DFT results

double perovskite Sr2ScNbO6 (P2_1/c, monoclinic) was studied in r2SCAN+rVV10, where its max. AOFM for longitudinal acoustic waves equals 0.30 10⁻¹⁵ s³/kg, its maximum Brillouin figure of merit n⁷p²/(ρv) equals 33.0 10⁻⁹ m² s/kg, its pressure coefficient of the mean refractive index equals 0.20 10⁻³ per GPa and its maximum stress-optic constant C equals 4.46 per TPa.